Computed values

Fe5Rh [P4/mmm, No. 123]; r²SCAN; field gradient Vzz (Rh): 0.95 ×10²¹ V/m²; field gradient's asymmetry (Rh): 0.00
Cl5LaZn [C2/c, No. 15]; r²SCAN+rVV10; field gradient Vzz (La): 4.18 ×10²¹ V/m²; field gradient's asymmetry (La): 0.56; quadrupole coupling size (La): 20.8 MHz; highest NQR line (La): 4.31 MHz; field gradient Vzz (Zn): -1.11 ×10²¹ V/m²; field gradient's asymmetry (Zn): 0.35
Li2BaGeTe4 [I-42m]; r²SCAN+rVV10; field gradient Vzz (Te): 53.4 ×10²¹ V/m²; field gradient's asymmetry (Te): 0.01
Mg6Rh5Zn [Immm, No. 71]; r²SCAN; field gradient Vzz (Zn): 2.85 ×10²¹ V/m²; field gradient's asymmetry (Zn): 0.68; quadrupole coupling size (Zn): 8.40 MHz; highest NQR line (Zn): 2.34 MHz
CrFe2 [I4/mmm, No. 139]; r²SCAN; field gradient Vzz (Cr): 3.30 ×10²¹ V/m²; field gradient's asymmetry (Cr): 0.00; quadrupole coupling size (Cr): 12.0 MHz; highest NQR line (Cr): 5.98 MHz; field gradient Vzz (Fe): -0.23 ×10²¹ V/m²; field gradient's asymmetry (Fe): 0.00
HfP2Zr2 [P4/mbm, No. 127]; r²SCAN; field gradient Vzz (Hf): -16.6 ×10²¹ V/m²; field gradient's asymmetry (Hf): 0.00; quadrupole coupling size (Hf): 1350 MHz; highest NQR line (Hf): 289 MHz; field gradient Vzz (Zr): 3.93 ×10²¹ V/m²; field gradient's asymmetry (Zr): 0.19
Hf2InNSc [P4/mmm, No. 123]; r²SCAN; field gradient Vzz (N): 1.21 ×10²¹ V/m²; field gradient's asymmetry (N): 0.00; quadrupole coupling size (N): 0.600 MHz; highest NQR line (N): 0.450 MHz
AlIrLa [Pnma, No. 62]; r²SCAN; field gradient Vzz (La): -6.98 ×10²¹ V/m²; field gradient's asymmetry (La): 0.52; quadrupole coupling size (La): 34.7 MHz; highest NQR line (La): 7.23 MHz; field gradient Vzz (Al): -2.31 ×10²¹ V/m²; field gradient's asymmetry (Al): 0.60
CdCl2I2Tl2 [I4/mmm, No. 139]; r²SCAN+rVV10; field gradient Vzz (Tl): -0.83 ×10²¹ V/m²; field gradient's asymmetry (Tl): 0.00; field gradient Vzz (Cd): 0.20 ×10²¹ V/m²; field gradient's asymmetry (Cd): 0.00; field gradient Vzz (I): 19.6 ×10²¹ V/m²; field gradient's asymmetry (I): 0.00
YScMn2Si2 [P4mm]; r²SCAN; field gradient Vzz (Y): -0.70 ×10²¹ V/m²; field gradient's asymmetry (Y): 0.00; field gradient Vzz (Sc): 0.08 ×10²¹ V/m²; field gradient's asymmetry (Sc): 0.00; quadrupole coupling size (Sc): 0.409 MHz; highest NQR line (Sc): 0.088 MHz
IrMgSrZn2 [P4/mmm, No. 123]; r²SCAN; field gradient Vzz (Sr): -0.35 ×10²¹ V/m²; field gradient's asymmetry (Sr): 0.00; quadrupole coupling size (Sr): 2.58 MHz; highest NQR line (Sr): 0.430 MHz; field gradient Vzz (Mg): -4.55 ×10²¹ V/m²; field gradient's asymmetry (Mg): 0.00
FKSeZn [P63mc, No. 186]; r²SCAN; field gradient Vzz (K): 0.85 ×10²¹ V/m²; field gradient's asymmetry (K): 0.00; quadrupole coupling size (K): 1.24 MHz; highest NQR line (K): 0.619 MHz; field gradient Vzz (Zn): 0.39 ×10²¹ V/m²; field gradient's asymmetry (Zn): 0.00
CdO2Rb2 [Pbcn, No. 60]; r²SCAN; field gradient Vzz (Rb): 8.49 ×10²¹ V/m²; field gradient's asymmetry (Rb): 0.49; quadrupole coupling size (Rb): 27.4 MHz; highest NQR line (Rb): 14.2 MHz; field gradient Vzz (Cd): -12.8 ×10²¹ V/m²; field gradient's asymmetry (Cd): 0.65
CuIn4SnS8 [R3m]; r²SCAN; field gradient Vzz (Cu): 0.11 ×10²¹ V/m²; field gradient's asymmetry (Cu): 0.00; quadrupole coupling size (Cu): 0.606 MHz; highest NQR line (Cu): 0.303 MHz; field gradient Vzz (Sn): -0.59 ×10²¹ V/m²; field gradient's asymmetry (Sn): 0.00
C3IrN3Ra3 [P63/m, No. 176]; r²SCAN; field gradient Vzz (Ra): 22.7 ×10²¹ V/m²; field gradient's asymmetry (Ra): 0.35; field gradient's asymmetry (C): 0.12; field gradient Vzz (N): -3.29 ×10²¹ V/m²; field gradient's asymmetry (N): 0.91
NaSrPaO4 [Imma]; r²SCAN; field gradient Vzz (Na): 0.80 ×10²¹ V/m²; field gradient's asymmetry (Na): 0.70; quadrupole coupling size (Na): 2.01 MHz; highest NQR line (Na): 1.08 MHz; field gradient Vzz (Sr): -9.26 ×10²¹ V/m²; field gradient's asymmetry (Sr): 0.97